DFT results

When Ba2RhTaSe6 (P-3m1) is calculated with r2SCAN+rVV10, the unit cell volume is 258.3 Å³, the number of atoms in the cell is 10 and the volume per atom is 25.83 Å³.
When MoFe2B4 (molybdenum iron boride) (Immm, no. 71) is calculated with r2SCAN meta-GGA, the volume of the conventional unit cell (Z = 2) is 117.2 Å³ and the volume per atom is 8.370 Å³.
When Ir2ZnGa intermetallic (P4/mmm, no. 123) is calculated with mBEEF, the volume of the conventional unit cell is 53.20 Å³, the number of atoms in the cell is 4 and the volume per atom is 13.30 Å³.
We ran r2SCAN meta-GGA on LaCoAl6 intermetallic (P4/mmm, no. 123) and found that its conventional cell volume is 147.7 Å³ and its number of formula units Z is 1.